First-principles data

According to r2SCAN, CaPa2As4 (I-42d, no. 122) has an electronic contribution to the dielectric constant from r2SCAN of 25.24.

At the r2SCAN level, strontium magnesium fluoride (Cmc21, no. 36) shows an electronic contribution to the dielectric constant from r2SCAN of 2.09.

According to r2SCAN, RbTlSe2 (I4/mcm, no. 140) has an electronic contribution to the dielectric constant from r2SCAN of 6.37.

According to r2SCAN, YBiTeSe2 (R3m, no. 160) has an electronic contribution to the dielectric constant from r2SCAN of 10.65.

According to r2SCAN, chalcopyrite copper aluminum disulfide (I-42d, no. 122) has an electronic contribution to the dielectric constant from r2SCAN of 5.99.

According to r2SCAN, LiMgCd3P3 (Cm, no. 8) has an electronic contribution to the dielectric constant from r2SCAN of 9.49.

At the r2SCAN level, high-temperature cubic barium sulfate shows an electronic contribution to the dielectric constant from r2SCAN of 2.58.

According to r2SCAN, silicon pyrophosphate (P63/m, no. 176) has an electronic contribution to the dielectric constant from r2SCAN of 2.51.